compound	space group	system	theory	phononic part of the thermal conductivity for heat flow along the crystallographic a axis [W/m-K]	b-axis lattice thermal conductivity [W/m-K]	κ_lat (c axis) [W/m-K]
AgAuTeS3	P21/m	at 300 K	r2SCAN meta-GGA	1.2	2.4	2.4